Calculations on Zn2Mn3O8 in C2/m, no. 12 with r2SCAN+U yield a heat capacity at constant volume (50 K) of 22 J/(mol K), a heat capacity at constant volume (100 K) of 74 J/(mol K), a heat capacity at constant volume (200 K) of 173 J/(mol K), a heat capacity at constant volume (298 K) of 234 J/(mol K), a heat capacity at constant volume (600 K) of 296 J/(mol K) and a heat capacity at constant volume (1000 K) of 313 J/(mol K).
Calculations on ScCuAuAl in F-43m, no. 216 with r2SCAN meta-GGA yield a hull distance of 48 meV/atom, an atomization energy per atom of 4.32 eV atom⁻¹, a total DOS at the Fermi energy of 0.38 per eV per atom, a Sommerfeld constant without mass enhancement of 3.60 mJ/(mol K²), a calculated density of 8.55 g/cm^3 and a ΔE_f with SOC of -0.604 eV atom⁻¹.
Calculations on a (10-10) slab of kotulskite (palladium monotelluride) (PdTe) in P63/mmc, no. 194 (3.6 Å thick layer) with PBEsol+DMFT yield a Sommerfeld parameter γ of 3.328 mJ/(mol K²).
With r2SCAN meta-GGA, we obtain for YHfAu6 in Pmm2 a hull distance of 1 meV/atom, an atomization energy per atom of 4.51 eV atom⁻¹, a total DOS at the Fermi energy of 0.33 per eV per atom, a Sommerfeld constant without mass enhancement of 6.32 mJ/(mol K²), a calculated density of 15.96 g/cm^3 and a ΔE_f with SOC of -0.646 eV atom⁻¹.